With vdW-DF-C09, we obtain for PbSnS2 [R-3m, No. 166] a cell volume (hexagonal axes) of 609.3 Å³ and a number of formula units Z of 6.
With r2SCAN meta-GGA, we obtain for MgCu2-type LuAl2 a cell volume of 457.1 Å³, a number of atoms in the cell of 24 and a volume per atom of 19.05 Å³.
With r²SCAN+rVV10, we obtain for Ta3InC2 [P63/mmc] a cell volume (12 atoms) of 166.4 Å³ and a volume per atom of 13.87 Å³.
Calculations on Co6N [P-31m, No. 162] with HSE06 hybrid DFT yield a cell volume (7 atoms) of 80.75 Å³.
With GGA-PBEsol, we obtain for Mg6Ga2N [Fm-3m] a cell volume (36 atoms) of 629.6 Å³.
With EAM (force field), we obtain for FeCu2Co2Pt4 [Cm, No. 8] a cell volume (Z = 2) of 226.7 Å³.
With r²SCAN+SOC, we obtain for radium difluoride [Fm-3m, No. 225] a cell volume of 260.4 Å³ and a number of atoms in the cell of 12.
With PET-OMat-S (machine-learned potential), we obtain for L10 MnGa a cell volume (Z = 1) of 26.95 Å³.
Calculations on Cs2Rb3KBr6 [Cmmm, No. 65] with PBE+D3(BJ) yield a cell volume of 861.0 Å³ and a number of formula units Z of 2.
With GGA-PBEsol, we obtain for Hf4Zn2Sn5 [P2/m, No. 10] a cell volume (11 atoms) of 226.2 Å³ and a volume per atom of 20.57 Å³.
Calculations on Y3Pd4 [R-3] with GGA-PBEsol yield a cell volume (hexagonal axes) of 837.9 Å³ and a number of atoms in the cell of 42.
Calculations on Y4Al5Zn [Amm2, No. 38] with MACE-MPA-0 (machine-learned potential) yield a cell volume of 440.5 Å³ and a number of formula units Z of 2.
Calculations on RbNa2PO4 [Pmn2_1, No. 31] with r2SCAN meta-GGA yield a cell volume of 238.4 Å³ and a number of formula units Z of 2.
With vdW-DF-C09, we obtain for BaSrTi2O6 [Pm] a cell volume of 122.8 Å³, a number of atoms in the cell of 10 and a volume per atom of 12.28 Å³.
Calculations on Co2Al5 [P6_3/mmc, No. 194] with r2SCAN meta-GGA yield a cell volume (28 atoms) of 376.0 Å³.
Calculations on MnNi4Ge [C2/m, No. 12] with PET-OMat-S (machine-learned potential) yield a cell volume of 137.6 Å³, a number of formula units Z of 2 and a volume per atom of 11.47 Å³.
Calculations on Fe3Pt4Ga [Pmmm, No. 47] with DFT-LDA yield a cell volume of 106.6 Å³ and a number of formula units Z of 1.
Calculations on RbSmSe2 [R-3m, No. 166] with r²SCAN+rVV10 yield a cell volume (hexagonal axes) of 375.7 Å³ and a number of atoms in the cell of 12.
With PET-OMAD-S (machine-learned potential), we obtain for cuprostibite (dicopper antimonide) a cell volume (6 atoms) of 94.60 Å³.
With AM05+SOC, we obtain for BaPdTe [P-6m2, No. 187] a cell volume of 85.15 Å³ and a number of atoms in the cell of 3.
Calculations on Ba3V2O8 [R-3m] with r2SCAN meta-GGA yield a cell volume (hexagonal axes) of 620.1 Å³, a number of formula units Z of 3 and a volume per atom of 15.90 Å³.
Calculations on Mg2CrV3O11 [P-1] with r²SCAN+U yield a cell volume (34 atoms) of 410.4 Å³.
With PBEsol+U, we obtain for Cu3In2ScO6 [P-3m1, No. 164] a cell volume of 159.2 Å³ and a number of formula units Z of 1.
Calculations on Li2BiSeBr3 [P3m1] with r²SCAN+D4 yield a cell volume of 195.7 Å³ and a number of atoms in the cell of 7.
Calculations on BaHfWO6 [P-1, No. 2] with r2SCAN meta-GGA yield a cell volume (Z = 4) of 583.6 Å³.
Calculations on Ba(O2)F [Cmme] with r2SCAN meta-GGA yield a cell volume of 256.0 Å³, a number of atoms in the cell of 16 and a volume per atom of 16.00 Å³.
With r2SCAN meta-GGA, we obtain for CaNiGa6 [P4/mmm, No. 123] a cell volume (8 atoms) of 140.7 Å³.
Calculations on NaLiLa6Co4Zn2B4 [P4mm] with r²SCAN+rVV10 yield a cell volume of 371.3 Å³ and a number of formula units Z of 1.
With r2SCAN meta-GGA, we obtain for Li2Sr2Mg2SiTe3 [Pm, No. 6] a cell volume of 287.3 Å³ and a number of atoms in the cell of 10.
Calculations on Cu2InGaO4 [P-3m1, No. 164] with GGA-PBE yield a cell volume of 102.9 Å³, a number of formula units Z of 1 and a volume per atom of 12.86 Å³.
With GGA-PBEsol, we obtain for RbLiGeF6 [P312, No. 149] a cell volume of 140.1 Å³ and a number of formula units Z of 1.
Calculations on Sc6PtTe2 [P-62m, No. 189] with PET-MAD-S 1.6 (machine-learned potential) yield a cell volume of 199.8 Å³ and a number of atoms in the cell of 9.